{"formula": "cadmium selenochromite spinel", "xc": "PBE+U", "Cr spin moment [Bohr magnetons]": 3.16}
{"formula": "tetragonal Cr5Si3", "xc": "LDA", "Cr spin moment [Bohr magnetons]": 0.00, "Si spin moment [Bohr magnetons]": 0.00}